Formula & Symmetry & Method & Result \\
\hline
full-Heusler Ni2TiIn & - & LDA & cell volume 212.8 Å³; number of formula units Z 4 \\
Mg2Sc2Ag3 intermetallic & R-3m, #166 & SevenNet-0 (machine-learned potential) & cell volume (hexagonal axes) 450.8 Å³; number of atoms in the cell 21 \\
InAsTe3 & R3m, #160 & r²SCAN & cell volume (hexagonal axes) 508.4 Å³; number of atoms in the cell 15 \\
pyrochlore Y2Ge2O7 & - & r²SCAN & cell volume (Z = 8) 977.7 Å³ \\
TaPt2Cu intermetallic & I4/mmm, #139 & r²SCAN & cell volume 118.2 Å³; number of formula units Z 2 \\
LiTaIrGa intermetallic & F-43m, #216 & PET-OMat-S (machine-learned potential) & cell volume 233.0 Å³; number of formula units Z 4 \\
Nowotny–Juza LiZnP & - & r2SCAN+rVV10 & cell volume 184.0 Å³; number of formula units Z 4; volume per atom 15.33 Å³ \\
BaCaPt intermetallic & P4/nmm, #129 & PBEsol & cell volume (6 atoms) 179.2 Å³; volume per atom 29.86 Å³ \\
TaRu2RhAl2 intermetallic & P4mm, #99 & MACE-MPA-0 (machine-learned potential) & cell volume 86.75 Å³; number of formula units Z 1 \\
SiC3 & Imm2, #44 & Tersoff (force field) & cell volume 134.6 Å³; number of atoms in the cell 16; volume per atom 8.415 Å³ \\
NaSr2Y2AsS4 & C2/m, #12 & r²SCAN & cell volume 502.0 Å³; number of atoms in the cell 20 \\
TiTaCN & P3m1, #156 & revPBE & cell volume (Z = 1) 42.56 Å³ \\
Ag2TeSe2 & C2/m, #12 & r2SCAN+rVV10 & cell volume (Z = 2) 239.7 Å³ \\
(POCl3)(Cl2) & P21/m, #11 & r2SCAN+D4 & cell volume (Z = 2) 402.8 Å³ \\
CoPt3Ni4 intermetallic & C2, #5 & MACE-MPA-0 (machine-learned potential) & cell volume (Z = 2) 206.1 Å³ \\
InAlPSb & Pm, #6 & HSE06 & cell volume 217.3 Å³; number of formula units Z 2 \\